r²SCAN run on cubic Hf2FeIr [Fm-3m] finished: N(EF) with SOC = 0.35 per eV per atom, atomisation energy per atom including spin-orbit effects = 6.42 eV atom⁻¹
r²SCAN run on monoclinic CaGeIrO5 [C2/c] finished: net magnetization = 0.00 μB per atom